Computed values

Crystal, Symmetry, Theory, Result
AlAs6Ga4Sc, P3m1, r²SCAN+rVV10+SOC, unit cell volume (Z = 1) 281.0 Å³; volume per atom 23.42 Å³
CuInTe2, Pmn21, r2SCAN, conventional cell volume (Z = 2) 243.8 Å³
NiSiZr, P-62m, r2SCAN, unit-cell volume 133.9 Å³; number of formula units Z 3
Ba2BiI, R-3m, SG4, "unit cell volume (hexagonal axes, 12 atoms) 537.6 Å³"
Cs4H5K, R-3m, r2SCAN, cell volume V (hexagonal axes) 910.6 Å³; number of formula units Z 3
Ag2Ba3, I4/mmm, r²SCAN+rVV10, unit cell volume (10 atoms) 386.3 Å³; volume per atom 38.63 Å³
PbRaSe2, R-3m, HSE06, cell volume (hexagonal axes) 412.3 Å³; number of atoms in the cell 12
Co2PtV, P4/mmm, SevenNet-0 (machine-learned potential), conventional cell volume 49.35 Å³; number of atoms in the cell 4; volume per atom 12.34 Å³
K2LiNaTe2, P-4m2, PBEsol, unit cell volume (6 atoms) 191.3 Å³
CuSiSr, P6_3/mmc, PBEsol, volume of the conventional unit cell (Z = 2) 131.9 Å³; volume per atom 21.99 Å³
GeNi2Pd, P4/mmm, r2SCAN, cell volume V 49.32 Å³; number of atoms in the cell 4
GeMoSi, I4mm, PET-OMat-S (machine-learned potential), volume of the conventional unit cell 86.68 Å³; number of atoms in the cell 6; volume per atom 14.45 Å³